We ran MACE-MPA-0 (machine-learned potential) on NbZrO₄ [P4̄m2, #115] and found that its volume of the conventional unit cell is 67.84 Å³ and its number of formula units Z is 1.
When lanthanum scandate [R3c, #161] is calculated with MACE-MPA-0 (machine-learned potential), the volume of the conventional unit cell (hexagonal axes, Z = 6) is 408.9 Å³ and the volume per atom is 13.63 Å³.
When θ-Al2Cu [I4/mcm] is calculated with EAM (force field), the volume of the conventional unit cell is 189.0 Å³, the number of atoms in the cell is 12 and the volume per atom is 15.75 Å³.
When delafossite copper gallium oxide is calculated with r²SCAN+rVV10, the volume of the conventional unit cell (hexagonal axes) is 129.5 Å³, the number of formula units Z is 3 and the volume per atom is 10.79 Å³.
We ran PBE on L12-ordered CuAu₃ and found that its volume of the conventional unit cell (4 atoms) is 67.12 Å³.
We ran r²SCAN on Ti₅NbIr₆ [Immm, #71] and found that its volume of the conventional unit cell (24 atoms) is 359.7 Å³.
We ran r²SCAN on CdBeTe₂ [I4̄2d, #122] and found that its volume of the conventional unit cell is 450.9 Å³, its number of atoms in the cell is 16 and its volume per atom is 28.18 Å³.
We ran r²SCAN on Y2TiAl [Fm-3m] and found that its volume of the conventional unit cell (Z = 4) is 396.8 Å³.
When Ta₄Nb₃Ti [P4/mmm, #123] is calculated with vdW-DF3-opt2, the volume of the conventional unit cell is 141.0 Å³, the number of formula units Z is 1 and the volume per atom is 17.63 Å³.
When Cu2AsCl [P4mm] is calculated with rev-vdW-DF2, the volume of the conventional unit cell (4 atoms) is 75.28 Å³.
We ran EAM (force field) on CoCuAl₂ [R3m, #160] (remark: doubtful: it relaxed to a cell whose proportions differ from the given one's by over 8%) and found that its volume of the conventional unit cell (hexagonal axes, Z = 3) is 168.1 Å³.
We ran PBEsol on Cs2In2As2O [C2/m] and found that its volume of the conventional unit cell is 406.8 Å³ and its number of formula units Z is 2.
We ran PET-MAD-S 1.6+D3(BJ) (machine-learned potential) on Mo2S3Se [P3m1] and found that its volume of the conventional unit cell is 110.8 Å³, its number of atoms in the cell is 6 and its volume per atom is 18.47 Å³.
We ran PBEsol on CuNO3 [R-3c] and found that its volume of the conventional unit cell (hexagonal axes, 30 atoms) is 293.0 Å³.
We ran r²SCAN on AgCuSn [F4̄3m, #216] and found that its volume of the conventional unit cell (Z = 4) is 229.7 Å³.
When Ta₂₄NbW₇ [Fmmm, #69] is calculated with r²SCAN, the volume of the conventional unit cell (Z = 4) is 2241 Å³ and the volume per atom is 17.51 Å³.
We ran PBEsol+U on scheelite-type scandium vanadate and found that its volume of the conventional unit cell is 249.7 Å³ and its number of atoms in the cell is 24.
We ran PBE on rock-salt hafnium nitride [Fm3̄m, #225] and found that its volume of the conventional unit cell (Z = 4) is 93.24 Å³ and its volume per atom is 11.65 Å³.
When La₃Pt₄As₄ [Immm, #71] is calculated with r²SCAN, the volume of the conventional unit cell (22 atoms) is 471.2 Å³.
We ran r²SCAN on CsAgBr₃ [I4/mcm, #140] and found that its volume of the conventional unit cell is 648.4 Å³ and its number of atoms in the cell is 20.
We ran r²SCAN on Ta₂Hf₂GeSi [P4mm, #99] and found that its volume of the conventional unit cell is 105.7 Å³ and its number of formula units Z is 1.
When KZnAs [P6̄m2, #187] is calculated with HSE06, the volume of the conventional unit cell (3 atoms) is 80.94 Å³.
We ran PBE+D3 on wurtzite cadmium telluride and found that its volume of the conventional unit cell (4 atoms) is 137.6 Å³.
When CuRh3 [P4/mmm] is calculated with LDA, the volume of the conventional unit cell is 51.04 Å³ and the number of formula units Z is 1.
When InAlIrO₆ [P3̄1c, #163] is calculated with r²SCAN, the volume of the conventional unit cell is 196.6 Å³, the number of atoms in the cell is 18 and the volume per atom is 10.92 Å³.
We ran PBEsol on barium antimonate [P3̄1m, #162] and found that its volume of the conventional unit cell (9 atoms) is 141.7 Å³ and its volume per atom is 15.75 Å³.
We ran r²SCAN+rVV10 on Sr₃Pa₂PuAs₆ [C2/m, #12] and found that its volume of the conventional unit cell is 667.2 Å³, its number of atoms in the cell is 24 and its volume per atom is 27.80 Å³.
When Zr13N15 [C2/m] is calculated with r²SCAN, the volume of the conventional unit cell (Z = 2) is 716.8 Å³.
We ran HSEsol on B2 nickel monoaluminide and found that its volume of the conventional unit cell (2 atoms) is 23.00 Å³.
We ran PBE+U on gadolinium bromotungstate [P1̄, #2] and found that its volume of the conventional unit cell is 540.7 Å³ and its number of formula units Z is 4.
When CaCdZn10 [P6/mmm] is calculated with PBE, the volume of the conventional unit cell (12 atoms) is 212.7 Å³.
When ordered Sn₀.₅Ge₀.₂₅Si₀.₂₅O₂ [I4̄, #82] is calculated with MACE-MPA-0 (machine-learned potential), the volume of the conventional unit cell (24 atoms) is 249.8 Å³.